DFT results

| formula | space group | theory | remark | average electron effective mass [m_0] |
|---|---|---|---|---|
| AsPdSc | F4̄3m | PBEsol | doubtful: two programs disagree under PBEsol | 0.55 |
| CdCl₆CsCu | P312 | r2SCAN+rVV10 | - | 24.00 |
| KS2O3 | Cc | r2SCAN | - | 10.00 |
| Cs2CaMgP2 | P-4m2 | mTASK | - | 0.44 |
| Bi₂O₂S | Pnnm | rSCAN | - | 0.22 |
| Sr2DySbO6 | P21/c | r2SCAN | - | 0.43 |
| KNaPH | P3m1 | r2SCAN+D3(BJ)-ATM | - | 0.32 |
| YScTl2Se4 | P2/m | r2SCAN | doubtful | 0.86 |
| Bi₂Se₄Sr₃Te₂ | R3̄m | rVV10 | - | 0.16 |
| Br₈Pb₃Ra | Pm3̄m | r2SCAN+rVV10 | - | 0.40 |
| Fe4Te3Se | P1 | r2SCAN+rVV10 | - | 4.00 |
| CsI₃Mg | P6₃/mmc | r2SCAN+rVV10 | - | 0.54 |